trigonal CN4Nb2Ta3 [P3m1] by r²SCAN (remark: doubtful) -> phonon-limited electrical resistivity ρc at 300 K 171.0 μΩ-cm